First-principles data

C9H6AuClN3PS3 (space group #2) was studied in r2SCAN+D4, where its unit-cell volume (Z = 2) equals 671.2 Å³.

Within DFT (PBEsol), LaGa2N3 (space group P-3m1) is found to have a unit-cell volume (Z = 1) of 72.11 Å³.

Within DFT (r2SCAN), W2FeSn (space group #139) is found to have a unit-cell volume (96 atoms) of 1716 Å³.

CsAsCl4 (space group #65) was studied in PET-OMAD-S (machine-learned potential), where its unit-cell volume equals 409.8 Å³ and its number of atoms in the cell equals 12.

Sn7Ge4Si (space group #156) was studied in DFT-LDA, where its unit-cell volume equals 347.5 Å³, its number of atoms in the cell equals 12 and its volume per atom equals 28.96 Å³.

LuMnO3 (space group P63cm) was studied in r2SCAN+D4, where its unit-cell volume (Z = 6) equals 353.7 Å³.

rhombohedral BiAlO3 (space group R3c) was studied in DFT (PBE), where its unit-cell volume (hexagonal axes) equals 344.9 Å³ and its number of atoms in the cell equals 30.

BaPdTiS3 (space group Cmcm) was studied in DFT (r2SCAN), where its unit-cell volume equals 496.1 Å³ and its number of formula units Z equals 4.

NaBaHfBiO6 (space group #216) was studied in DFT (PBE), where its unit-cell volume (Z = 4) equals 587.7 Å³.

Within DFT (PBE), B1 KH is found to have a unit-cell volume (Z = 4) of 184.5 Å³.

Within SevenNet-0 (machine-learned potential), B1 InN is found to have a unit-cell volume of 104.5 Å³ and a number of atoms in the cell of 8.

Within hybrid DFT (HSE06), PdPtS2 (space group #47) is found to have a unit-cell volume (4 atoms) of 74.96 Å³.